| Compound | Space group | System | observed | Theory | Result |
|---|---|---|---|---|---|
| monoclinic zirconium(IV) oxide | - | Sr-on-Zr substitution neighboring a Ga-on-Zr substitution | - | r²SCAN | lowest total energy found for defects 4.56 Å apart minus that of the nearest pair in the -3 charge state 0.38 eV |
| GdAgGe | P-62m | - | - | r²SCAN | Ge 4s electron count per atom (filled states) 1.4; germanium 4s band centre (filled states only, Fermi level at zero) -8.64 eV; Ge 4p electron count per atom (filled states) 3.3; germanium 4p band centre (filled states only, Fermi level at zero) -2.36 eV |
| Zn3(BO3)2 | C2/c | - | Zn3(BO3)2 (phase not stated): refractive index 1.72 (at 589 nm, greatest principal value) | r2SCAN shifted to the HSE06 gap | long-wavelength refractive index 1.69; electronic part of the relative permittivity (εel) 2.86; real part of the complex refractive index at 589 nm 1.71; long-wavelength birefringence 0.078; birefringence (λ = 589 nm) 0.082; Abbe number (νd) 57 |
| RbCuTiS3 | P2_1/m | - | - | r²SCAN | energy above the convex hull 7 meV/atom; cohesive energy Ec 4.33 eV atom⁻¹; volumetric mass density 3.72 g/cm³ |